Calculated properties

I4NbO2Ta (Cm, No. 8) was studied in r2SCAN+D3(BJ), where its largest normal-mode wavenumber at the simulation cell's Brillouin-zone center equals 390.4 cm^-1.